Computed values

(TiO2)0.9(GeO2)0.1 glass / r2SCAN+rVV10 (remark: a learned potential made the glass) / constant-volume specific heat (harmonic approximation, 500 K): 0.795 kJ/(kg K) / constant-volume specific heat (harmonic approximation, 600 K): 0.826 kJ/(kg K)
amorphous Zr83Si17 oxide / r2SCAN+rVV10 (remark: a learned potential made the glass) / constant-volume specific heat (harmonic approximation, 500 K): 0.582 kJ/(kg K) / constant-volume specific heat (harmonic approximation, 600 K): 0.604 kJ/(kg K)
amorphous Si66Al34 oxynitride with 60% N / r2SCAN+rVV10 (remark: a learned potential made the glass) / constant-volume specific heat (harmonic approximation, 100 K): 0.191 kJ/(kg K) / constant-volume specific heat (harmonic approximation, 150 K): 0.349 kJ/(kg K) / constant-volume specific heat (harmonic approximation, 200 K): 0.493 kJ/(kg K) / constant-volume specific heat (harmonic approximation, 250 K): 0.618 kJ/(kg K) / constant-volume specific heat (harmonic approximation, 300 K): 0.722 kJ/(kg K) / constant-volume specific heat (harmonic approximation, 400 K): 0.875 kJ/(kg K)
N50Si50 glass (mass density 2.854 g cm⁻³) / r2SCAN+rVV10 (remark: a learned potential made the glass) / constant-volume specific heat (harmonic approximation, 100 K): 0.173 kJ/(kg K) / constant-volume specific heat (harmonic approximation, 150 K): 0.332 kJ/(kg K) / constant-volume specific heat (harmonic approximation, 200 K): 0.478 kJ/(kg K) / constant-volume specific heat (harmonic approximation, 250 K): 0.603 kJ/(kg K) / constant-volume specific heat (harmonic approximation, 300 K): 0.706 kJ/(kg K) / constant-volume specific heat (harmonic approximation, 400 K): 0.854 kJ/(kg K)